r2SCAN+SOC run on W5Mo in P4/mmm finished: density of states within about 0.4 eV of the Fermi level = 0.428 states/eV per atom
DFT (PBEsol) run on CoIrZrHf in #216 (remark: not the ground state) finished: density of states within about 0.4 eV of the Fermi level = 0.915 states/eV per atom, spin polarisation near the Fermi level = -10.22 %, largest spin moment on one atom = 0.965 μB
DFT-LDA run on Ti4As3 in #220, neutral titanium vacancy defect, supercell of 28 atoms finished: density of states within about 0.4 eV of the Fermi level = 0.781 states/eV per atom
HSE06 hybrid DFT run on Zr6AlO in R-3 finished: density of states within about 0.4 eV of the Fermi level = 0.635 states/eV per atom
BEEF-vdW run on AgCoRu6 in #123, neutral cobalt vacancy defect, supercell of 32 atoms finished: density of states within about 0.4 eV of the Fermi level = 1.500 states/eV per atom
DFT-LDA run on InGa2AlAs4 in C2/m finished: density of states within about 0.4 eV of the Fermi level = 0.393 states/eV per atom
HSE06 hybrid DFT run on SnAuMn3Mg in #160 (remark: not the ground state; doubtful) finished: density of states within about 0.4 eV of the Fermi level = 0.565 states/eV per atom
DFT (PBEsol) run on In2Pd2RuMg3Ge in #38 finished: density of states within about 0.4 eV of the Fermi level = 0.392 states/eV per atom, shear modulus (Hill average) = 39.90 GPa, Young's modulus (Hill average) = 105.6 GPa, highest zone-centre vibration of the computed cell = 273.3 cm⁻¹, energy of mixing from Mg3RuPd2Ge3 and Mg3RuPd2In3 in the P-62m structure = -11.79 meV/atom, Poisson's ratio (Hill average) = 0.324
r2SCAN+SOC run on Mo5WTa2N8 in #156, vanadium-for-molybdenum substitution (site 4 of 5), 6.67% V-doped finished: density of states within about 0.4 eV of the Fermi level = 0.343 states/eV per atom
r2SCAN meta-GGA run on Pt4Co3WMo in #8 finished: density of states within about 0.4 eV of the Fermi level = 0.646 states/eV per atom, spin polarisation near the Fermi level = -45.00 %, largest spin moment on one atom = 1.811 μB
DFT-LDA run on IrHfSr2O6 in #12, neutral strontium interstitial, supercell of 30 atoms finished: density of states within about 0.4 eV of the Fermi level = 0.329 states/eV per atom, net spin moment of the cell = 0.005 μB, largest spin moment on one atom = 0.002 μB
BEEF-vdW run on CuPt2Cr in #123 finished: density of states within about 0.4 eV of the Fermi level = 0.628 states/eV per atom, largest spin moment on one atom = 2.474 μB
r2SCAN+SOC run on In3Au4Sb in #139, neutral gold vacancy defect (next to 4 In and 2 Sb), supercell of 32 atoms (remark: doubtful) finished: density of states within about 0.4 eV of the Fermi level = 0.344 states/eV per atom
r2SCAN meta-GGA run on NbW3GeSi7 in #99 finished: density of states within about 0.4 eV of the Fermi level = 0.182 states/eV per atom
DFT (PBEsol) run on TiNbMo2N4 in P-6m2, neutral Nb-on-Mo antisite, 32-atom cell finished: density of states within about 0.4 eV of the Fermi level = 0.391 states/eV per atom
AM05 run on CuFeAg2Sb2O8 in #81 finished: density of states within about 0.4 eV of the Fermi level = 0.302 states/eV per atom, spin polarisation near the Fermi level = -42.94 %, largest spin moment on one atom = 3.618 μB
r2SCAN meta-GGA run on Al2Mo3W3C4 in #156 finished: density of states within about 0.4 eV of the Fermi level = 0.727 states/eV per atom
HSE06 hybrid DFT run on La2ScRh4P3 in P-4m2, neutral La vacancy, 30-atom cell finished: density of states within about 0.4 eV of the Fermi level = 0.342 states/eV per atom
WC run on SnInAu2 in #187, 1/1 superlattice finished: density of states within about 0.4 eV of the Fermi level = 0.332 states/eV per atom, highest zone-centre vibration of the computed cell = 158.8 cm⁻¹
v2-sregTM run on NiCo4Nb in #216 finished: density of states within about 0.4 eV of the Fermi level = 1.263 states/eV per atom, spin polarisation near the Fermi level = -58.62 %, largest spin moment on one atom = 1.427 μB
DFT (PBEsol) run on PdSrSb in #109, lanthanum-for-strontium substitution, site fraction 1/10 finished: density of states within about 0.4 eV of the Fermi level = 0.434 states/eV per atom
DFT (PBEsol) run on Cu3Au-type Cu3Pd, lutetium-for-palladium substitution, site fraction 1/8 finished: density of states within about 0.4 eV of the Fermi level = 0.359 states/eV per atom
HSE06+D3(BJ) run on AuTeH in P-1, neutral Au vacancy (2-fold site), 36-atom cell finished: density of states within about 0.4 eV of the Fermi level = 0.116 states/eV per atom
HSE06 hybrid DFT run on Fe2CrCSn in #123 finished: density of states within about 0.4 eV of the Fermi level = 0.281 states/eV per atom, spin polarisation near the Fermi level = 4.45 %, largest spin moment on one atom = 2.322 μB
DFT (PBEsol) run on IrLaCa2Sr in #123 finished: density of states within about 0.4 eV of the Fermi level = 0.740 states/eV per atom
HISS run on Co2Al5 in P63/mmc, Mn substituting for Al (next to 6 Al and 6 Co), 1 in 20 finished: density of states within about 0.4 eV of the Fermi level = 0.192 states/eV per atom, spin polarisation near the Fermi level = -0.60 %, net spin moment of the cell = 6.281 μB, largest spin moment on one atom = 3.899 μB
TASK run on Ni2HfB2 in #139, zirconium-for-hafnium substitution, site fraction 1/5 finished: density of states within about 0.4 eV of the Fermi level = 0.490 states/eV per atom
HSE06+D3(BJ) run on Zr3HfSTe7 in #156, biaxial ε_∥ = +0.8%, (0001) plane finished: density of states within about 0.4 eV of the Fermi level = 0.145 states/eV per atom
DFT-LDA run on Ga2Al2Co2Mn in #22 finished: density of states within about 0.4 eV of the Fermi level = 0.659 states/eV per atom, spin polarisation near the Fermi level = -31.76 %, largest spin moment on one atom = 1.319 μB
MS2 run on Ga2AgPd6 in #69 finished: density of states within about 0.4 eV of the Fermi level = 0.383 states/eV per atom
vdW-DF2 run on CoO2 in R-3m finished: density of states within about 0.4 eV of the Fermi level = 0.947 states/eV per atom, spin polarisation near the Fermi level = -49.45 %, largest spin moment on one atom = 0.627 μB
SOGGA run on W2Ta3N5 in #38 finished: density of states within about 0.4 eV of the Fermi level = 0.347 states/eV per atom